Simulation summary

Bi7Ge6SbO24 (R3); derived from HSE06, and from the study of self-trapping (r2SCAN, with the carrier's self-interaction removed), with any spin-orbit correction; calculated energy gap, corrected for any spin-orbit coupling, minus the depth of the self-trapped hole (STH) state measured from the VBM 2.54 eV